According to r2SCAN+rVV10, cuprite Cu2O(111) on an orthorhombic Tl2BeF4(100) substrate has an ideal work of separation of 0.63 J m⁻², a shortest film–substrate distance of 1.89 Å and an interface dipole of 0.39 eV.

At the HSE level, FeCrO4F (space group C2/c, No. 15) shows an optical dielectric constant of 4.14, an optical refractive index of 2.04, a refractive index anisotropy (Δn) of 0.252, a sub-bandgap reflectance of 0.116 and an optical polarizability of 11.3 Å³ per formula unit.

At the MACE-MPA-0 (machine-learned potential) level, MoMnFeAl (space group P4mm, No. 99) ((100) in-plane biaxial strain of +1.2%) shows a wavenumber of the lowest-lying optical phonon at the Brillouin zone centre (negative if imaginary) of 132.0 cm⁻¹.

According to r²SCAN, Fe3Ni (space group R-3m, No. 166) has a stiffness matrix element C11 of 334 GPa, a stiffness matrix element C12 of 150 GPa, a stiffness matrix element C13 of 89.6 GPa, a stiffness matrix element C33 of 375 GPa, a stiffness matrix element C44 of 74.7 GPa and a stiffness matrix element C14 of -32.3 GPa.

At the r²SCAN level, BaHfRuO6 (space group P312, No. 149) shows a total magnetic moment per atom of 0.22 μ_B/atom.

At the r²SCAN level, LaCuSi (space group I41md, No. 109) shows an electronic density of states at the Fermi level N(EF) of 0.67 per eV per atom.

According to HSE, a Zr(Al) center in amorphous LaAlO3 (averaged over sites) (remark: this method missed its lab check; a learned potential made the glass) has a vertical level position in the gap measured from EV, charge change 0 to +1 of 3.07 eV, a vertical transition level (0 → +1), depth below the conduction band minimum of 2.20 eV, a vertical level position in the gap measured from EV, charge change -1 to 0 of 4.03 eV and a vertical transition level (-1 → 0), depth below the conduction band minimum of 1.24 eV.

According to PET-OMat-S (machine-learned potential), Mn3Fe2Ni (space group P3m1, No. 156) has a bulk modulus B0 of 95 GPa.

According to r²SCAN, Na6CaTi7Te14 (space group P-3, No. 147) has a V/N of 27.1 Å3/atom.

According to r²SCAN, Y15WPt16P16 (space group Fmm2) has a crystallographic density Dx of 9.50 g/cm3, a decomposition energy (negative if stable) of 48 meV per atom, a cohesive energy (E_coh) of 5.88 eV per atom and a density of states at the Fermi level of 0.34 per eV per atom.

At the r2SCAN+U level, Ba2AlV2F11 (space group P32) shows a per-atom electron population of the occupied Ba(5p) states of 5.9, a VBM-referenced center of mass of the occupied Ba 5p partial DOS of -13.09 eV, a per-atom electron population of the occupied Al(3p) states of 0.5, a VBM-referenced center of mass of the occupied Al 3p partial DOS of -8.04 eV, a per-atom electron population of the occupied V(3d) states of 3.4 and a VBM-referenced center of mass of the occupied V 3d partial DOS of -1.02 eV.

At the r²SCAN level, Ag4Au3In (space group C2/m, No. 12) shows a shortest Ag–Au bond length of 2.90 Å and a shortest Au–In bond length of 2.90 Å.

According to r²SCAN, Pb4STe3 (space group R-3m, No. 166) (under biaxial strain of +3% in the (0001) plane, other dimensions fixed) has an average nearest-neighbor distance of 3.248 Å, a minimum first-shell distance around Te of 3.308 Å and a d_max from Te to its first coordination shell of 3.320 Å.

According to r²SCAN, Ca4AgAu5 (space group P4/mmm, No. 123) has a calculated band gap Eg of 0.00 eV.

According to r²SCAN, the (110) surface of Ga2GeSe (space group I-42d) has an E_vac − E_VBM of 5.07 eV.

At the r2SCAN with HSE06 band edges level, a Si(V) center in NaVO2F2 (space group P21, No. 4) shows a no. of unpaired electrons for defect charge +2 of 1, a no. of unpaired electrons for defect charge +1 of 0.00, a no. of unpaired electrons for defect charge 0 of 1 and a no. of unpaired electrons for defect charge -1 of 0.00.

According to AMSET without the carriers' screening of phonons (r2SCAN's bands fitted to HSE06's, with spin-orbit coupling), KTlBi2Te4 (space group R-3m) (temperature: 600, bands: hse06, carriers: holes, doping: 19) has a hole mobility at 600 K (AMSET) of 10 cm2/V·s, a hole drift mobility along the second-best axis at T = 600 K from AMSET of 15 cm2/V·s, a Fröhlich scattering fraction for holes in the impurity-free crystal at 600 K of 96 %, a Fröhlich scattering rate for holes in the pristine material at 600 K of 209.4 per ps, a μh (p = 10¹⁹ cm⁻³, 600 K, AMSET) of 10 cm2/V·s and a p-type conductivity at p = 10¹⁹ cm⁻³ and 600 K (AMSET) of 30 S/cm.

At the PET-OMAD-S (machine-learned potential) level, Y4AuAsSe2 (space group Imma, No. 74) shows a formation energy from the elements of -1.51 eV per atom.

According to r²SCAN, CaLaPd6 (space group P-6m2, No. 187) has a shortest Pd–Pd bond length of 2.82 Å, a shortest Ca–Pd bond length of 2.96 Å and a shortest La–Pd bond length of 2.97 Å.

According to r2SCAN+rVV10, hexagonal Zn(0001) on a trigonal ZrSe2(0001) substrate has a shortest film–substrate distance of 2.65 Å and an interface dipole of -0.99 eV.

According to r²SCAN, the (100) surface of Ca4BiPO (space group I4mm) (ending in Ca4BiPO over Ca4BiPO) has an E_vac − EF of 2.88 eV.

According to r²SCAN, Sr3PdSn3Ge2 (space group P-62m, No. 189) has a real part of the dielectric function at 633 nm of -4.1 and an imaginary part of the dielectric constant at a wavelength of 633 nm of 18.

According to GGA-PBEsol, the (010) surface of AgInTiS3 (space group Cmcm) (7.6 Å film) has an E_vac − EF of 4.45 eV.

According to r2SCAN+rVV10, Rb4P2Se9 (space group C2/c, No. 15) has a hull distance of 0.0 meV per atom, a cohesive energy (E_coh) of 3.11 eV per atom and a crystallographic density Dx of 3.86 g/cm3.